Simulation summary

* amorphous Co57Fe28B8Zr7: r2SCAN (remark: a learned potential made the glass) harmonic vibrational heat capacity per unit mass at 500 K 0.425 J g⁻¹ K⁻¹, harmonic vibrational heat capacity per unit mass at 600 K 0.430 J g⁻¹ K⁻¹
* amorphous Si75P25 oxide: r²SCAN+rVV10 (remark: a learned potential made the glass) harmonic vibrational heat capacity per unit mass at 100 K 0.266 J g⁻¹ K⁻¹, harmonic vibrational heat capacity per unit mass at 150 K 0.413 J g⁻¹ K⁻¹, harmonic vibrational heat capacity per unit mass at 200 K 0.537 J g⁻¹ K⁻¹, harmonic vibrational heat capacity per unit mass at 250 K 0.642 J g⁻¹ K⁻¹, harmonic vibrational heat capacity per unit mass at 300 K 0.731 J g⁻¹ K⁻¹, harmonic vibrational heat capacity per unit mass at 400 K 0.868 J g⁻¹ K⁻¹
* melt-quenched amorphous silicon phosphorus oxide (Si0.85P0.15O2.075): r²SCAN+rVV10 (remark: a learned potential made the glass; the cells have voids) harmonic vibrational heat capacity per unit mass at 500 K 0.965 J g⁻¹ K⁻¹, harmonic vibrational heat capacity per unit mass at 600 K 1.03 J g⁻¹ K⁻¹
* melt-quenched amorphous Se-Si-Ge-S (28 at.% Si, 19 at.% Ge and 13 at.% S, balance Se): r²SCAN+rVV10 (remark: a learned potential made the glass) harmonic vibrational heat capacity per unit mass at 100 K 0.237 J g⁻¹ K⁻¹, harmonic vibrational heat capacity per unit mass at 150 K 0.302 J g⁻¹ K⁻¹, harmonic vibrational heat capacity per unit mass at 200 K 0.343 J g⁻¹ K⁻¹, harmonic vibrational heat capacity per unit mass at 250 K 0.368 J g⁻¹ K⁻¹, harmonic vibrational heat capacity per unit mass at 300 K 0.385 J g⁻¹ K⁻¹, harmonic vibrational heat capacity per unit mass at 400 K 0.405 J g⁻¹ K⁻¹
* amorphous Co45Fe29B21Ta5: r2SCAN (remark: a learned potential made the glass) harmonic vibrational heat capacity per unit mass at 500 K 0.435 J g⁻¹ K⁻¹, harmonic vibrational heat capacity per unit mass at 600 K 0.443 J g⁻¹ K⁻¹
* melt-quenched amorphous ITO (In:Sn = 62:38): r²SCAN+rVV10 (remark: a learned potential made the glass) harmonic vibrational heat capacity per unit mass at 500 K 0.423 J g⁻¹ K⁻¹, harmonic vibrational heat capacity per unit mass at 600 K 0.436 J g⁻¹ K⁻¹
* melt-quenched amorphous zirconium titanium hafnium aluminum oxide (Zr0.33Ti0.3Hf0.23Al0.14O1.93): r²SCAN+rVV10 (remark: a learned potential made the glass) harmonic vibrational heat capacity per unit mass at 500 K 0.535 J g⁻¹ K⁻¹, harmonic vibrational heat capacity per unit mass at 600 K 0.555 J g⁻¹ K⁻¹
* melt-quenched amorphous niobium titanium tantalum oxide (Nb0.35Ti0.35Ta0.3O2.325): r²SCAN+rVV10 (remark: a learned potential made the glass) harmonic vibrational heat capacity per unit mass at 100 K 0.174 J g⁻¹ K⁻¹, harmonic vibrational heat capacity per unit mass at 150 K 0.266 J g⁻¹ K⁻¹, harmonic vibrational heat capacity per unit mass at 200 K 0.337 J g⁻¹ K⁻¹, harmonic vibrational heat capacity per unit mass at 250 K 0.392 J g⁻¹ K⁻¹, harmonic vibrational heat capacity per unit mass at 300 K 0.432 J g⁻¹ K⁻¹, harmonic vibrational heat capacity per unit mass at 400 K 0.486 J g⁻¹ K⁻¹
* melt-quenched amorphous titanium aluminum hafnium oxide (Ti0.39Al0.37Hf0.24O1.815): r²SCAN+rVV10 (remark: a learned potential made the glass) harmonic vibrational heat capacity per unit mass at 500 K 0.603 J g⁻¹ K⁻¹, harmonic vibrational heat capacity per unit mass at 600 K 0.629 J g⁻¹ K⁻¹
* melt-quenched amorphous As-S-Se (34 at.% S and 32 at.% Se, balance As): r²SCAN+rVV10 (remark: a learned potential made the glass) harmonic vibrational heat capacity per unit mass at 500 K 0.393 J g⁻¹ K⁻¹, harmonic vibrational heat capacity per unit mass at 600 K 0.396 J g⁻¹ K⁻¹
* melt-quenched amorphous lanthanum niobium oxide (La0.5Nb0.5O2): r²SCAN+rVV10 (remark: a learned potential made the glass) harmonic vibrational heat capacity per unit mass at 100 K 0.185 J g⁻¹ K⁻¹, harmonic vibrational heat capacity per unit mass at 150 K 0.264 J g⁻¹ K⁻¹, harmonic vibrational heat capacity per unit mass at 200 K 0.322 J g⁻¹ K⁻¹, harmonic vibrational heat capacity per unit mass at 250 K 0.364 J g⁻¹ K⁻¹, harmonic vibrational heat capacity per unit mass at 300 K 0.395 J g⁻¹ K⁻¹, harmonic vibrational heat capacity per unit mass at 400 K 0.434 J g⁻¹ K⁻¹
* melt-quenched amorphous IZO (Zn:In = 71:29): r²SCAN+rVV10 (remark: a learned potential made the glass) harmonic vibrational heat capacity per unit mass at 500 K 0.501 J g⁻¹ K⁻¹, harmonic vibrational heat capacity per unit mass at 600 K 0.514 J g⁻¹ K⁻¹
* melt-quenched amorphous Te-As (29 at.% As, balance Te): r²SCAN+rVV10 (remark: a learned potential made the glass) harmonic vibrational heat capacity per unit mass at 100 K 0.179 J g⁻¹ K⁻¹, harmonic vibrational heat capacity per unit mass at 150 K 0.200 J g⁻¹ K⁻¹, harmonic vibrational heat capacity per unit mass at 200 K 0.209 J g⁻¹ K⁻¹, harmonic vibrational heat capacity per unit mass at 250 K 0.213 J g⁻¹ K⁻¹, harmonic vibrational heat capacity per unit mass at 300 K 0.216 J g⁻¹ K⁻¹, harmonic vibrational heat capacity per unit mass at 400 K 0.218 J g⁻¹ K⁻¹
* melt-quenched amorphous B:H (27 at.% H, 2.136 g/cc): r²SCAN+rVV10 (remark: a learned potential made the glass; the glass is under strong stress; the alloy has partly unmixed) harmonic vibrational heat capacity per unit mass at 500 K 1.94 J g⁻¹ K⁻¹, harmonic vibrational heat capacity per unit mass at 600 K 2.16 J g⁻¹ K⁻¹
* melt-quenched amorphous SiCaAlON (25 at.% Si, 16 at.% Ca, 2.2 at.% Al, 31.8 at.% O and 25 at.% N): r²SCAN+rVV10 (remark: a learned potential made the glass) harmonic vibrational heat capacity per unit mass at 500 K 0.906 J g⁻¹ K⁻¹, harmonic vibrational heat capacity per unit mass at 600 K 0.956 J g⁻¹ K⁻¹
* amorphous Ti84Si9Nb7 oxide: r²SCAN+rVV10 (remark: a learned potential made the glass) harmonic vibrational heat capacity per unit mass at 100 K 0.233 J g⁻¹ K⁻¹, harmonic vibrational heat capacity per unit mass at 150 K 0.381 J g⁻¹ K⁻¹, harmonic vibrational heat capacity per unit mass at 200 K 0.501 J g⁻¹ K⁻¹, harmonic vibrational heat capacity per unit mass at 250 K 0.591 J g⁻¹ K⁻¹, harmonic vibrational heat capacity per unit mass at 300 K 0.660 J g⁻¹ K⁻¹, harmonic vibrational heat capacity per unit mass at 400 K 0.750 J g⁻¹ K⁻¹